Calculated properties

Calculations on BaNiS3 in P63/mmc, hexagonal with PET-OMAD-S (machine-learned potential) yield a cell volume (Z = 2) of 203.3 Å³.
Calculations on infinite-layer CaCuO2 with r2SCAN+rVV10 yield a cell volume (4 atoms) of 46.00 Å³ and a volume per atom of 11.50 Å³.
Calculations on Sc6Mn3AlGa2C3 in C2/m, monoclinic with DFT (r2SCAN) yield a cell volume (Z = 2) of 455.0 Å³.
With DFT (r2SCAN), we obtain for Na4MoSe5 in I4 a cell volume of 491.2 Å³ and a number of formula units Z of 2.
Calculations on cubic tricobalt tetroxide with r2SCAN+U yield a cell volume of 528.6 Å³ and a number of formula units Z of 8.
Calculations on lithium chloride in P63/mmc, hexagonal with DFT-PBEsol yield a cell volume (Z = 2) of 76.93 Å³.
Calculations on Sb2GeTe4 in C2/m with DFT (LDA) yield a cell volume (14 atoms) of 429.2 Å³.
Calculations on YPt5As in P4/mmm, tetragonal with DFT (r2SCAN) yield a cell volume (Z = 1) of 119.2 Å³.
With MACE-MPA-0 (machine-learned potential), we obtain for MoW7 in Im-3m, cubic a cell volume (16 atoms) of 255.4 Å³.
With AM05, we obtain for NaInS2 in P3m1, trigonal a cell volume of 94.32 Å³ and a number of atoms in the cell of 4.
Calculations on Ni2PtAl3 in P3m1 with r2SCAN+rVV10 yield a cell volume of 79.80 Å³ and a number of atoms in the cell of 6.
With DFT-PBEsol, we obtain for NaRuS2 in P-3m1 a cell volume (Z = 1) of 69.96 Å³ and a volume per atom of 17.49 Å³.
With DFT (LDA), we obtain for Ta2WCu in Fm-3m a cell volume (16 atoms) of 248.6 Å³.
With PET-OMAD-S (machine-learned potential), we obtain for AlInO3 in R3c, rhombohedral a cell volume (hexagonal axes) of 306.5 Å³, a number of formula units Z of 6 and a volume per atom of 10.22 Å³.
With DFT (r2SCAN), we obtain for GdNi3Be2 in P6/mmm, hexagonal a cell volume (Z = 1) of 73.74 Å³.
Calculations on Ta2Mo in P4/mmm, tetragonal with SCAN yield a cell volume of 100.5 Å³ and a number of atoms in the cell of 6.
Calculations on Ti4Rh8Ni3Pd in I4/mmm, tetragonal with PET-OMat-S (machine-learned potential) yield a cell volume (Z = 2) of 438.5 Å³.
Calculations on BeZnSe2 in I-42d, tetragonal with PET-MAD-S 1.6 (machine-learned potential) yield a cell volume of 315.8 Å³ and a number of atoms in the cell of 16.
With r2SCAN+rVV10, we obtain for rock-salt tantalum monocarbide in Fm-3m, cubic a cell volume (8 atoms) of 88.85 Å³.
Calculations on ScAlGa2O6 in R3, rhombohedral with DFT (r2SCAN) yield a cell volume (hexagonal axes, 30 atoms) of 298.8 Å³ and a volume per atom of 9.961 Å³.
With DFT (r2SCAN), we obtain for ThIrGa in P-62m, hexagonal a cell volume of 185.0 Å³ and a number of atoms in the cell of 9.
With SCAN, we obtain for Au2Ga in Fm-3m a cell volume (Z = 4) of 218.8 Å³.
With DFT-PBEsol, we obtain for In5GaN5Sb in P3m1, trigonal a cell volume (Z = 1) of 205.0 Å³.
Calculations on CuScTe2 in I-42d, tetragonal with hybrid DFT (HSE06) yield a cell volume of 492.6 Å³, a number of formula units Z of 4 and a volume per atom of 30.79 Å³.
Calculations on rock-salt PbSe in Fm-3m with PBEsol, at 300 K with vibrations, on the crystal relaxed again in that yield a cell volume of 231.0 Å³, a number of formula units Z of 4 and a volume per atom of 28.88 Å³.
Calculations on AuGaGeSe4 in C2 with hybrid DFT (HSE06) yield a cell volume (14 atoms) of 351.7 Å³.
With r2SCAN+U, we obtain for SrLa2MnO6 in C2/c, monoclinic a cell volume (40 atoms) of 584.8 Å³.
Calculations on potassium uranate in I4/mmm, tetragonal with revTPSS yield a cell volume (14 atoms) of 252.7 Å³.
With DFT (r2SCAN), we obtain for Co5Ir2 in C2/m, monoclinic a cell volume of 170.2 Å³, a number of atoms in the cell of 14 and a volume per atom of 12.16 Å³.
Calculations on Nb4B2SnTe in P-6m2, hexagonal with DFT (r2SCAN) yield a cell volume (8 atoms) of 133.3 Å³.
With SevenNet-0 (machine-learned potential), we obtain for CdRhF6 in R-3 a cell volume (hexagonal axes) of 353.1 Å³ and a number of atoms in the cell of 24.
Calculations on AgAl in P63/mmc, hexagonal with EAM (force field) (remark: doubtful: it relaxed to a cell whose proportions differ from the given one's by over 8%) yield a cell volume of 67.23 Å³ and a number of formula units Z of 2.